{"formula": "Cd2SbBr", "sg": "P3m1, no. 156", "xc": "GGA-PBEsol", "cell volume V [Å³]": 136.2, "number of formula units Z": 1}